Computed values

Within r2SCAN+rVV10, Mg2Ga2S5 in P-3m1 is found to have a total magnetic moment of 0.00 μB per formula unit.
NiHfSe4 in Pnma was studied in r2SCAN+rVV10, where its total magnetic moment equals 0.00 μB per formula unit.